Formula	Symmetry	Case	Functional	Result
wolframite-type ScTaO4	P2/c	Nb substituting for Sc, 1 in 4	GGA-PBEsol	substitution energy 4.45 eV
Sn$_2$Cu$_2$Ca	No. 12	(100)-oriented surface, Ca-terminated, with Sn beneath and, on the other side, Sn-terminated, with Cu beneath	r²SCAN	mean surface energy 0.80 J/m²; mean tensile surface stress averaged over directions -0.7 N/m
AlCd$_2$AgS$_4$	No. 121	n-type conduction	HSE06 + SOC	Seebeck coefficient at 600 K (doping 1e+18 per cm³) -386 μV/K; Seebeck coefficient at 600 K (doping 1e+19 per cm³) -198 μV/K; Seebeck coefficient at 600 K (doping 1e+20 per cm³) -64 μV/K
VPdS$_2$	No. 187	(0001)-oriented surface, Pd-terminated, with S beneath	r²SCAN	work function 3.93 eV
Au$_2$Pd$_8$Te	No. 12	-	r²SCAN	formation energy -0.15 eV per atom
needle-like strontium hafnium selenide	-	-	r2SCAN+rVV10	quadrupole coupling size (Hf) 787 MHz; highest NQR line (Hf) 165 MHz
ZnMgSeS	No. 156	T/K = 300	r²SCAN	lattice thermal conductivity within one 100 nm grain (a) 6.5 W/(m K); lattice thermal conductivity within one 100 nm grain (b) 6.5 W/(m K); lattice thermal conductivity within one 100 nm grain (c) 5.7 W/(m K)
NpRhLi$_2$O$_6$	No. 14	-	r²SCAN	volume 10.8 Å³ per atom